First-principles data

According to r²SCAN, Ti7Nb3Ga3Sb3 (space group P-62m) has a 3d-projected electron count per Ti site in the occupied bands of 3.0, a normalized first moment of the occupied Ti 3d projected density of states about EF of -1.50 eV, a 4d-projected electron count per Nb site in the occupied bands of 4.4, a normalized first moment of the occupied Nb 4d projected density of states about EF of -1.80 eV, a 4s-projected electron count per Ga site in the occupied bands of 1.2 and a normalized first moment of the occupied Ga 4s projected density of states about EF of -6.71 eV.
According to r2SCAN+rVV10, Ba2CuAu3Sb4 (space group P-4m2) has a 5p-projected electron count per Ba site in the occupied bands of 6.0, a normalized first moment of the occupied Ba 5p projected density of states about EF of -13.84 eV, a 3d-projected electron count per Cu site in the occupied bands of 9.8, a normalized first moment of the occupied Cu 3d projected density of states about EF of -2.75 eV, a 5d-projected electron count per Au site in the occupied bands of 9.7 and a normalized first moment of the occupied Au 5d projected density of states about EF of -5.04 eV.
At the r²SCAN level, GdMgB5O10 (space group P21/c) shows a m* of holes at 4° from the a-axis of 11 m0, a mh* (∥ b) of 16 m0 and a m* of holes at 4° from the normal to (001) of 21 m0.
At the r²SCAN level, Mn2Ni9Al (space group P4/mmm) shows a Re(ε) at 633 nm of -1.4 and a dielectric loss factor ε″ at 633 nm wavelength of 31.
At the r²SCAN level, BaZnSbF7 (space group P21/c) shows a closest Zn–F contact distance of 1.92 Å, a closest Sb–F contact distance of 2.01 Å and a closest Ba–F contact distance of 2.65 Å.
At the HSE06 level, FrGdZnS3 (space group Cmcm) shows a computed Eg^dir of 3.69 eV and a computed Eg (with SOC) of 3.59 eV.
According to r²SCAN, wurtzite MgTe has a wavenumber of the lowest-lying optical phonon at the Brillouin zone centre (negative if imaginary) of 41.64 cm-1, a relative permittivity εr (electronic contribution, averaged over directions) of 4.950, a mean long-wavelength refractive index of 2.225 and a birefringence n∥ − n⊥ relative to the optic axis of 0.021.
At the r²SCAN level, Ag2P3 (space group C2/m) shows a mh* (8° from a*) of 0.54 m0, a mh* (∥ b) of 0.76 m0 and a hole effective mass at 8° from the c axis of 0.84 m0.
According to HSE06, CaFeF5 (space group P21/c) has an ε∞ of 2.19, a refraction index of 1.48, an optical anisotropy Δn of 0.012, a below-bandgap Fresnel reflectance of 0.038 and an αel of 6.76 Å³ per formula unit.
At the r2SCAN+U level, KMn4(PO4)3 (space group Pnma) shows an E_hull of 0.0 meV per atom and a D_calc of 3.40 g/cm3.
According to HSE06, Li2VCl4 (space group Cmmm) has a computed bandgap energy of 4.47 eV.
At the r2SCAN+rVV10 level, tetragonal TeO2(110)/orthorhombic YF3(101) shows a work of separation per unit area of 0.50 J m-2, a shortest distance across the interface of 2.28 Å and an interface dipole barrier of -0.50 eV.
According to HSEsol, Ni3Ti-type TiPt3 has a density of electronic states g(E) within roughly 0.4 eV on either side of the Fermi level of 0.245 states/eV per atom.
According to r²SCAN, the (0 0 1) face of Sc2Mg2Co (space group I4/mmm) (remark: on (001), next to Mg and Sc) has a r2SCAN energy of H2 fragments coadsorbed on neighboring sites of -0.31 eV.
At the r²SCAN level, Zr3CTe (space group Cmcm) shows a Re(ε) at 633 nm of -1.2 and a dielectric loss factor ε″ at 633 nm wavelength of 18.
According to r2SCAN+rVV10, BiSb3Te6 (space group R3m) has a phonon cut-off frequency ν_max of 171 cm-1, an arithmetic mean of the phonon frequencies of 88 cm-1, a Debye temperature from the mean phonon frequency of 168 K, a max. phononic bandgap width of 0 cm-1, a zero-point energy of 16.3 meV per atom and a specific heat cv at 298 K of 0.183 J/(g K).
At the r²SCAN level, NaEu(CO3)2 (space group Pmc21) shows an electron effective mass along [100] of 4.2 m0 and an electron effective mass me* along the c direction of 12 m0.
According to r²SCAN, Zr4N2SbS (space group P-6m2) has an average volume per atom of 16.2 Å³/atom.
At the r²SCAN level, BaP8 (space group P-1) (at T = 300 K) shows a median mean free path (MFP) of heat-conducting phonons of 69 nm, a thermal-conductivity-weighted median phonon group velocity of 2.6 km/s and a median lifetime of heat-carrying phonons of 24 ps.
At the r2SCAN, against HSE06's band edges level, interstitial Bi in rhombohedral BiAlO3 (space group R3c) shows a position of the defect's donor level below E_CBM of 0.28 eV, an EA − EV of 3.86 eV and a deepest defect level measured from the nearest band edge of 1.49 eV.
According to r²SCAN, K2SICl3Br2 (space group Fmm2) has a wavenumber of the lowest-lying optical phonon at the Brillouin zone centre (negative if imaginary) of -38.77 cm-1, a relative permittivity εr (electronic contribution, averaged over directions) of 4.316 and a mean long-wavelength refractive index of 2.077.
According to r²SCAN, La2Cu2P3 (space group C2/m) has an abs. cross section per particle volume (small sphere in water, 400–700 nm) of 12 μm²/μm³ and an abs. cross section per particle volume (small sphere in water, 700–1350 nm) of 3.5 μm²/μm³.
At the r2SCAN+U level, Y2BiFeO7 (space group Imma) shows a bulk modulus K of 172 GPa.
At the r²SCAN level, CePdP (space group P63/mmc) shows an E_hull of 0.0 meV per atom, a cohesive energy per atom of 5.20 eV/atom and a D_calc of 7.51 g/cm3.